First-principles data

FrK3H4 (space group I4/mmm, No. 139)
functional: r2SCAN+rVV10
electron density-of-states effective mass: 0.87 mₑ
effective density of states for electrons at room temperature: 2e+19 cm⁻³
energy separation to the next conduction band: 0.43 eV
hole effective mass: 0.99 mₑ
density of states effective mass of holes: 1.6 mₑ
300 K effective density of valence-band states NV: 4.9e+19 cm⁻³

ordered CsGdSe1.5S0.5 (space group P3m1, No. 156)
functional: r2SCAN+rVV10
electron density-of-states effective mass: 0.98 mₑ
effective density of states for electrons at room temperature: 2.4e+19 cm⁻³
energy of the next same-spin conduction band above the lowest conduction band: 0.00 eV
hole effective mass: 1.0 mₑ
density of states effective mass of holes: 2.1 mₑ
300 K effective density of valence-band states NV: 7.7e+19 cm⁻³

K2NaBiBr6 (space group P21/c, No. 14)
functional: r2SCAN+rVV10
electron density-of-states effective mass: 1.1 mₑ
effective density of states for electrons at room temperature: 3.1e+19 cm⁻³
energy separation to the next conduction band: 0.03 eV
hole effective mass: 12 mₑ
density of states effective mass of holes: 13 mₑ
300 K effective density of valence-band states NV: 1.2e+21 cm⁻³

NdTb3S6 (space group P21/m, No. 11)
functional: r2SCAN
electron density-of-states effective mass: 0.86 mₑ
effective density of states for electrons at room temperature: 2e+19 cm⁻³
energy separation to the next conduction band: 0.59 eV
hole effective mass: 0.75 mₑ
density of states effective mass of holes: 0.99 mₑ
300 K effective density of valence-band states NV: 2.5e+19 cm⁻³